Calculated properties

Compound & Space group & Functional & Result \\
\hline
cubic NbCo$_{4}$In & F-43m & DFT-r2SCAN & site moments (Nb) -0.46 μB; site moments (Co) 1.76 μB \\
monoclinic Ra$_{2}$SrPaO$_{6}$ & C2/m & DFT-r2SCAN & site moments (Pa) 0.07 μB \\
orthorhombic FeRuIr$_{4}$ & Pmmm & DFT-r2SCAN & site moments (Fe) 3.05 μB; site moments (Ru) 0.09 μB \\
orthorhombic TlCoPaSe$_{3}$ & Cmcm & r2SCAN+rVV10 & site moments (Co) 1.83 μB; site moments (Pa) -0.66 μB \\
CuMnNpS4 & Imma & DFT-r2SCAN & site moments (Cu) -0.10 μB; site moments (Mn) 3.88 μB; site moments (Np) 2.93 μB \\
hexagonal CeCuSn & P6$_{3}$/mmc & DFT-r2SCAN & site moments (Ce) 1.02 μB \\
monoclinic MnNbTe$_{5}$ & P2$_{1}$/m & r2SCAN+rVV10 & site moments (Mn) 3.89 μB; site moments (Nb) 0.13 μB \\
tetragonal HfTa$_{3}$Mn$_{4}$ & P4/mmm & DFT-r2SCAN & site moments (Hf) -0.03 μB \\
orthorhombic Cr$_{2}$Te$_{2}$IBr & Pmm2 & r2SCAN+rVV10 & site moments (I) -0.04 μB \\
cubic Cs$_{2}$CaPuBr$_{6}$ & Fm-3m & r2SCAN+rVV10 & site moments (Pu) 5.48 μB \\
V2MoCr3 & Cmmm & DFT-r2SCAN & site moments (V) -1.09 μB; site moments (Mo) -0.65 μB \\
orthorhombic LaAl$_{2}$ (lanthanum dialuminide) & Imma & DFT-r2SCAN & site moments (La) 0.21 μB \\